DFT results

Calculations on Ba1 Co1 La2 (R3̄m) with PBEsol+DMFT yield a Sommerfeld coefficient γ of 7.624 mJ/(mol K²).

Calculations on the (0 0 1) surface of Fe4 Zn3 (I4/mmm) (10.0 Å thick) with PBEsol+DMFT yield a Sommerfeld coefficient γ of 63.938 mJ/(mol K²).

With PBEsol+DMFT, we obtain for B4 Mn1 W1 (P2₁/m) a Sommerfeld coefficient γ of 10.176 mJ/(mol K²).

Calculations on NbRu4Al3 (Cmmm) with PBEsol+DMFT yield a Sommerfeld coefficient γ of 8.456 mJ/(mol K²).

Calculations on Fe3 Ga1 Si2 (P6/mmm) ((0001) in-plane biaxial strain of +1.6%, no out-of-plane cell relaxation) with PBEsol+DMFT yield a Sommerfeld coefficient γ of 103.38 mJ/(mol K²).

Calculations on Al1 Hf2 Nb1 (Cmcm) with PBEsol+DMFT yield a Sommerfeld coefficient γ of 7.144 mJ/(mol K²).

With PBEsol+DMFT, we obtain for Br3 I1 O2 Ru2 (P1) a Sommerfeld coefficient γ of 9.920 mJ/(mol K²).

Calculations on Mg1 Ru1 Sc1 (P6̄2m) with PBEsol+DMFT yield a Sommerfeld coefficient γ of 3.081 mJ/(mol K²).